Simulation summary

## Cu2BeSiTe4 in I-42m, temperature: 300, grain: 20, mass of: Be, mass: 112.4
Boltzmann equation in r²SCAN+rVV10, with Be's mass set to 112.4 results
share of κ_lat due to interband phonon tunnelling at 300 K (r2SCAN, Boltzmann equation, mass substitution on one element): 0.99 %
r2SCAN BTE 4ph share of heat-carrying phonon scattering at T = 300 K with mass substitution on one element: 12.1 %
Λ50 at 300 K (phonon BTE, r2SCAN, mass of one element changed): 130.7 nm
lattice thermal conductivity along the a axis at 300 K from the Boltzmann transport equation in r2SCAN with the atomic mass of one element changed: 10.49 W/(m·K)
b-direction κph at 300 K from the Peierls–Boltzmann equation at the r²SCAN level, with one element assigned a different atomic mass: 10.49 W/(m·K)
κph ∥ c (300 K, phonon BTE, DFT-r2SCAN, modified mass for one element): 9.05 W/(m·K)